DFT results

At the r²SCAN level, orthorhombic Rh₅Ir₆Zn [No. 71] shows an E_f of -0.03 eV per atom.
At the r²SCAN level, Sc3GaO [Pm-3m] shows an elastic modulus c11 of 218 GPa, an elastic modulus c12 of 60.4 GPa and an elastic modulus c44 of 71.0 GPa.